Crystal & Space group & Theory & Result & experimental value \\
\hline
Br1 Cl1 Nb1 S2 & P$\bar{1}$ & r2SCAN+rVV10, at 0 K, by one route & spontaneous polarisation 0.0 μC/cm² & - \\
CsIrO2 & R-3m & r2SCAN+rVV10 & volume 15 Å³ per atom & - \\
Co1 Rb4 S4 & P$\bar{4}$2$_1$c & DFT (r2SCAN) & volume 33 Å³ per atom & - \\
hcp Li & P6$_3$/mmc & vdW-DF2 & theoretical band gap 0.0 eV & Li (phase not stated): band gap = 0 eV (a metal, no gap) \\
In1 Li1 Sc2 & Fm$\bar{3}$m & a learned potential, quasi-harmonic to first order, on a structure that the potential relaxed and DFT didn't & mean linear thermal expansion at 300 K by a learned potential 12.4 10⁻⁶/K; mean linear thermal expansion from 300 to 1000 K by a learned potential 13.1 10⁻⁶/K; mean Grüneisen parameter at 300 K by a learned potential 1.25; thermal pressure coefficient at 300 K by a learned potential 2.24 MPa/K; thermal expansion along a at 300 K by a learned potential 12.4 10⁻⁶/K; thermal expansion along b at 300 K by a learned potential 12.4 10⁻⁶/K & - \\
In2 Lu1 & P6/mmm & PBEsol with the coupling to phonons & Sommerfeld coefficient γ 3.80 mJ/(mol K²) & - \\
Fe1 Si2 Ti2 & C2/m & DFT (r2SCAN) & net magnetic moment 0.0 μB per atom & - \\
Ni1 Rh2 Te4 & C2/m & DFT (r2SCAN) & largest atomic moment 0.54 μB; magnetisation 0.00 T; size of the spin polarisation at Fermi level 0.0 %; lead of parallel spins over the best other order -10 meV per magnetic atom & - \\